First-principles data

HSE06 predicts that Bi2TiZr3Sb2 in P3m1 has a conventional cell volume of 195.6 Å³, a number of formula units Z of 1 and a volume per atom of 24.45 Å³.